Computed values

Task: estimate the r2SCAN shifted to the HSE06 gap result for Ca10Al3Ti4Ta3Si10O50 (P-1).
Answer: long-wavelength index of refraction 1.85, ε_∞ 3.43, real refractive index (589 nm) 1.88, long-wavelength refractive-index anisotropy 0.106, birefringence (λ = 589 nm) 0.120 and Abbe number 36

Task: estimate the r2SCAN result for SrRhZn₃ (C2/m).
Answer: 44 component of the elastic stiffness tensor in Voigt notation 40.9 GPa, 55 component of the elastic stiffness tensor in Voigt notation 12.3 GPa, 66 component of the elastic stiffness tensor in Voigt notation 13.1 GPa, 15 component of the elastic stiffness tensor in Voigt notation -9.8 GPa, 25 component of the elastic stiffness tensor in Voigt notation 8.5 GPa and 35 component of the elastic stiffness tensor in Voigt notation 8.5 GPa

Q: What does r2SCAN give for the Nb₃Pt/aluminum phosphide (001) metal-semiconductor junction?
A: The interfacial energy per unit area (γ_int) is 0.82 J m⁻².

Q: What does r2SCAN give for Ca₃Pd₄ (R3̄)?
A: The reflectivity at 450 nm is 37 %, the reflectivity at 550 nm is 43 %, the reflectivity at 633 nm is 53 % and the reflectivity at 650 nm is 56 %.

Task: estimate the r2SCAN on a learned potential's paths result for O migration by the vacancy mechanism in Y3GaO6 (Cmc21) (charge: -2, path: the easiest).
Answer: activation barrier for hopping 0.83 eV

Q: What does r2SCAN+rVV10 give for C₁₃H₁₃N₅O (P1̄)?
A: The shortest H–N bond length is 1.02 angstrom, the shortest C–H bond length is 1.08 angstrom, the shortest C–N bond length is 1.32 angstrom, the shortest C–O bond length is 1.35 angstrom and the C–C nearest-neighbor distance is 1.39 angstrom.

Q: What does r2SCAN give for CaO₂ (C2/c)?
A: The number of 2p electrons per oxygen atom in filled states is 4.7 and the O 2p-band center vs. VBM (occupied states) is -3.20 eV.

Task: estimate the r2SCAN result for LaZr₉O₂₀ (P1).
Answer: average Bader volume of La 16.7 Å³, average Bader volume of Zr 10.1 Å³ and average Bader volume of O 12.4 Å³

Q: What does r2SCAN + SOC give for hole-type charge carriers in SrHfF₆ (P2₁/c) (remark: The holes are so heavy that they may hop rather than move in bands, which the calculation assumes)?
A: The thermoelectric power at 600 K and a carrier density of 1e+18 cm⁻³ is 898 μV K⁻¹, the thermoelectric power at 600 K and a carrier density of 1e+19 cm⁻³ is 700 μV K⁻¹, the thermoelectric power at 600 K and a carrier density of 1e+20 cm⁻³ is 502 μV K⁻¹ and the thermoelectric power at 600 K and a carrier density of 1e+21 cm⁻³ is 304 μV K⁻¹.

Task: estimate the r2SCANh result for B1 NaF.
Answer: highest phonon frequency as q → 0 including the nonanalytic term 425 cm^-1 and longitudinal optical phonon frequency at the Γ point 425 cm^-1
Experiment gives NaF (Fm-3m) a zone-centre LO phonon of 427 cm⁻¹ (rock-salt, far-IR reflectance).

Q: What does HISS give for NiAs-type TiS (-2.4% biaxial strain in the (10-10) plane, other dimensions held)?
A: The average band velocity magnitude at E_F is 3.717 10⁵ m/s, the strain energy per atom is 20.36 meV/atom and the mean in-plane stress (negative in compression) is -10.59 GPa.

Task: estimate the r2SCAN result for Y₄CTe (C2/c).
Answer: mean energy of the filled tellurium 5p states measured from the Fermi level -4.28 eV